DFT results

| compound | space group | method | remark | result |
|---|---|---|---|---|
| Li₂PtS₃ | C2/m, #12 | r²SCAN+rVV10 | - | cell volume V 390.0 Å³; number of atoms in the cell 24 |
| HfNb₅Pd₂ | Immm, #71 | HSE12 | - | unit cell volume (16 atoms) 279.1 Å³; volume per atom 17.44 Å³ |
| FePS | P21/c | r²SCAN+rVV10 | - | volume of the unit cell 157.0 Å³; number of formula units Z 4 |
| CuGaI₄ | I4̄, #82 | PBEsol+D3(BJ) | doubtful: it relaxed to a cell whose proportions differ from the given one's by over 8% | cell volume V 386.0 Å³; number of formula units Z 2 |
| Ca3MnNiO6 | R-3c | PBE+U | - | unit-cell volume (hexagonal axes, 66 atoms) 780.1 Å³ |
| Zr₂SSe₂Te | Cm, #8 | rev-vdW-DF2 | - | unit cell volume 319.6 Å³; number of formula units Z 2 |
| GeB₂O₃F₂ | Cm, #8 | rev-vdW-DF2 | - | unit cell volume (Z = 2) 157.3 Å³ |
| NiSi | Pmmn | DFT-r2SCAN | - | volume of the conventional unit cell 45.22 Å³; number of formula units Z 2 |
| TiAg₂Au | Fmmm, #69 | BEEF-vdW | - | unit cell volume (16 atoms) 286.1 Å³ |
| Re3S3Se2Te | P3m1 | rVV10 | - | unit cell volume 185.2 Å³; number of atoms in the cell 9; volume per atom 20.57 Å³ |
| BaRu2Ge2 | Fddd | DFT-r2SCAN | - | volume of the conventional unit cell 863.6 Å³; number of atoms in the cell 40; volume per atom 21.59 Å³ |
| LaTeBr | Pmmn, #59 | r²SCAN+D4 | - | unit-cell volume 238.9 Å³; number of atoms in the cell 6 |
| ZnGa₂SnO₆ | R3, #146 | DFT-HSE06 | - | unit cell volume (hexagonal axes, 30 atoms) 314.5 Å³ |
| Co₂In₂SnSb | R3m, #160 | DFT (LDA) | - | volume of the conventional unit cell (hexagonal axes) 334.6 Å³; number of formula units Z 3; volume per atom 18.59 Å³ |
| PbSiC2 | R3m | PET-OMat-S (machine-learned potential) | - | unit cell volume (hexagonal axes) 172.6 Å³; number of formula units Z 3; volume per atom 14.38 Å³ |
| POF | P1, #1 | r²SCAN+D3(BJ) | - | conventional cell volume 93.43 Å³; number of formula units Z 2 |
| MgZnSn₂O₆ | R3, #146 | DFT-r2SCAN | - | unit cell volume (hexagonal axes) 340.4 Å³; number of formula units Z 3; volume per atom 11.35 Å³ |
| SrCo2P2N | I4/mmm | DFT-r2SCAN | - | unit cell volume 160.3 Å³; number of atoms in the cell 12; volume per atom 13.36 Å³ |
| YNi | P6₃/mmc, #194 | r²SCAN+rVV10 | - | cell volume (4 atoms) 81.58 Å³ |
| Ta₂WMoC₄ | Amm2, #38 | PET-OMat-S (machine-learned potential) | - | unit cell volume 176.1 Å³; number of formula units Z 2 |
| Li₃Au | Fm3̄m, #225 | SCAN | - | unit cell volume (16 atoms) 233.8 Å³ |
| Pd₂HfGa | Fm3̄m, #225 | DFT-r2SCAN | - | volume of the conventional unit cell 259.2 Å³; number of atoms in the cell 16 |
| hexagonal-diamond germanium | P6₃/mmc, #194 | BEEF-vdW | - | unit cell volume (4 atoms) 97.20 Å³ |
| L12 Ni₃Ge | - | DFT-r2SCAN | - | unit cell volume 44.08 Å³; number of atoms in the cell 4; volume per atom 11.02 Å³ |
| BaPdAgZn | R3m, #160 | TPSS | - | unit-cell volume (hexagonal axes) 294.4 Å³; number of formula units Z 3; volume per atom 24.53 Å³ |
| Pt₇In₃ | C2/m, #12 | DFT-PBEsol | - | cell volume (20 atoms) 324.2 Å³; volume per atom 16.21 Å³ |
| Mg₂NbIn | P4/mmm, #123 | PET-OMat-S (machine-learned potential) | - | unit cell volume (4 atoms) 78.87 Å³; volume per atom 19.72 Å³ |
| GeSi₃ | P4̄m2, #115 | GFN1-xTB (tight binding) | - | volume of the conventional unit cell (4 atoms) 90.21 Å³ |
| hcp Tc | P63/mmc | BLYP | - | unit-cell volume (2 atoms) 30.12 Å³; volume per atom 15.06 Å³ |
| InBN2 | P-4m2 | PET-MAD-S 1.6 (machine-learned potential) | - | cell volume V 39.78 Å³; number of formula units Z 1; volume per atom 9.946 Å³ |
| Ga2AlP2As | I-4m2 | DFT (LDA) | - | unit cell volume (12 atoms) 249.6 Å³ |
| BiGaO₃ | Pc, #7 | DFT-r2SCAN | - | cell volume (10 atoms) 130.9 Å³ |